First-principles data

Rb3CO3F (R-3c) by DFT (r2SCAN) -> electronic dielectric constant 2.27, ionic contribution to the dielectric constant 4.58, RI 1.51, n_max − n_min 0.080, sub-bandgap reflectance 0.041, αel 10.7 Å³ per formula unit
CoSb2F8 (C2/m) by r2SCAN+U+rVV10 -> μ_0M_s 0.19 T
Na2K3CsAs2 (P3m1) by r2SCAN+rVV10 -> distance to the convex hull 12 meV atom⁻¹, cohesive energy 1.99 eV/atom, mass density 2.74 g cm⁻³
SrGaF5 (C2/c), holes by HSE06 + SOC (remark: The holes are so heavy that they may hop rather than move in bands, which the calculation assumes) -> Seebeck coefficient at 300 K and a carrier concentration of 1e+18 cm⁻³ 814 μV K⁻¹, Seebeck coefficient at 300 K and a carrier concentration of 1e+19 cm⁻³ 615 μV K⁻¹, Seebeck coefficient at 300 K and a carrier concentration of 1e+20 cm⁻³ 417 μV K⁻¹, Seebeck coefficient at 300 K and a carrier concentration of 1e+21 cm⁻³ 223 μV K⁻¹
Cd4HgTe5 (R3m) by HSE06+D3 -> volume per atom 34 Å³ per atom
CoPSe (P213) by PET-OMat-S (machine-learned potential) -> enthalpy of formation -0.5 eV/atom
Cu5CaGe2 (Immm) by DFT (r2SCAN) (remark: metallic, and in good metals electrons carry most of the heat) -> ratio of bulk modulus to shear modulus 2.77, speed of sound (longitudinal) 4.67 km/s, vt 2.31 km/s, average sound speed v_avg 2.59 km/s, θ_Debye 310 K, glass limit of κ_lat 0.84 W m⁻¹ K⁻¹
YbIrF7 (P21) by DFT (r2SCAN) -> electron effective mass along the b axis 27 m₀
V3O7(OH) (P21/m), scheme: MBD-FI, parts: layers by HSE06+TS (on r2SCAN+rVV10's structures) -> HSE06+TS exfoliation energy 33.33 meV/Å^2
Pb2BiNaO6 (C2/m) by mBJ -> conduction-band effective mass 0.49 m₀
Cd3STeSe (Cm) by Stillinger-Weber (force field) -> volume per atom 29 Å³ per atom
CoY2BaO5 (Pnma) by r2SCAN+U -> electron density-of-states effective mass 2.7 m₀, Nc at 300 K 1.1e+20 cm⁻³, energy separation to the next conduction band of the same spin 0.23 eV, valence-band hole effective mass 6.8 m₀, DOS effective mass m*_DOS (holes) 8.3 m₀, valence band effective density of states Nv at 300 K 6e+20 cm⁻³
Nb3Ru2Ir (Cmmm) by DFT (r2SCAN) -> niobium 4d density of states at the Fermi energy per eV per niobium atom 1.25, ruthenium 4d density of states at the Fermi energy per eV per ruthenium atom 0.87, iridium 5d density of states at the Fermi energy per eV per iridium atom 0.65
InCuAgMg (F-43m), (110) slab, thickness t = 4.6 Å by DFT (r2SCAN) -> electron work function 4.1 eV
Rb2BO2(OH) (Pnma) by DFT (r2SCAN) -> enthalpy of formation -2.0 eV/atom
Sn3ZnBa2 (Pmm2) by DFT (r2SCAN) -> dip position in the reflection spectrum 470 nm, reflectivity at the bottom of the spectral dip 39 %